| formula | space group | case | functional | remark | result |
|---|---|---|---|---|---|
| Ba3IrO6 | C2/m | - | r2SCAN | not the ground state | lowest ω_opt(Γ) (< 0 if imaginary) 71.51 cm^-1 |
| hexagonal ThNi2H2 | P6/mmm | - | r2SCAN | metallic, and in good metals electrons carry most of the heat | carrier thermal conductivity at 300 K according to the Wiedemann–Franz law 41 W/m-K; Pugh's ratio B/G 5.04; compressional wave velocity 4.15 km/s; transverse sound velocity 1.65 km/s; average speed of sound 1.86 km/s; Debye temperature TD 247 K; κL,min 0.82 W/m-K |
| LiAuI6 | P-1 | - | r2SCAN with spin–orbit coupling | - | valence-band spin-splitting energy 0.00 meV; k-linear spin-splitting coefficient of the valence band 0.00 eV Å; spin-splitting energy ΔE (CB) 0.00 meV; conduction-band spin-splitting coefficient α 0.00 eV Å |
| tetragonal V2Al3 | P4/m | - | r2SCAN | - | average Bader charge of V 0.11 e; average Bader charge of Al -0.07 e |
| diamond cubic Si | Fd-3m | Al on Si's site next to interstitial Na | HSE06 | shallow levels aren't counted | only thermodynamically stable charge state 0 e |
| C14 TiCr2 | - | - | rVV10 | - | C33 295 GPa; C44 58.7 GPa; C66 87.6 GPa |
| ScVAl | Imma | - | r2SCAN | - | Néel temperature 1280 K; mean-field ordering temperature 1740 K; paramagnetic Curie–Weiss temperature -399 K; magnon band width 467 meV; maximum spin wave speed c_max 97 km/s |
| Pd3AuAl4 | R3 | - | r2SCAN | - | electron occupation of the 4d subshell per palladium atom 9.3; barycentre of the filled part of the Pd 4d band referenced to the Fermi energy -4.30 eV; electron occupation of the 5d subshell per gold atom 9.5; barycentre of the filled part of the Au 5d band referenced to the Fermi energy -6.40 eV; electron occupation of the 3p subshell per aluminum atom 2.2; barycentre of the filled part of the Al 3p band referenced to the Fermi energy -4.59 eV |
| X1 phase Y2SiO5 | - | point defect Si(i), growth conditions giving the lowest defect formation energy | r2SCAN with HSE06 band edges | further charges may be stable | formation energy at the VBM for charge state +4 -10.31 eV; formation energy at the VBM for charge state +3 -6.27 eV; formation energy at the VBM for charge state +2 -3.69 eV; formation energy at the VBM for charge state +1 1.68 eV; formation energy at the VBM for charge state 0 6.50 eV; formation energy at the VBM for charge state -1 11.06 eV |
| rhombohedral La8Sn3Te4S | R-3m | - | r2SCAN+rVV10 | - | DOS(EF) 0.34 per eV per atom |
| tetragonal HfSnO4 | I41/amd | - | PBEsol | without LO-TO splitting | maximum zone-center phonon frequency (no LO-TO splitting) 835 cm^-1 |
| tetragonal YbFe4Ge2 | P42/mnm | - | r2SCAN | - | ρλ along the worst axis 18.7 ×10⁻¹⁶ Ω m²; spin polarization of the current 47 % |
| rhombohedral Cr2S3 | R-3 | temp. 300 K | r2SCAN | - | 50% quantile of the κL-weighted phonon frequency distribution 78 cm^-1; 90% quantile of the κL-weighted phonon frequency distribution 157 cm^-1 |
| hexagonal Zr3Rh2PtZn3 | P-62m | - | r2SCAN | - | density of states at the Fermi energy including spin-orbit interaction 0.70 per eV per atom; cohesion energy calculated with SO coupling 4.84 eV/atom |
| Na2S2O7 | C2 | - | HSEsol | - | calculated E_gap 7.20 eV |
| rhombohedral SmSI | R-3m | temp. 300 K | r2SCAN+rVV10 | - | median free path ℓ of the phonons that carry heat 20 nm; median phonon group velocity (heat-carrying modes) 1.5 km/s; median τ of heat-carrying phonons 12 ps |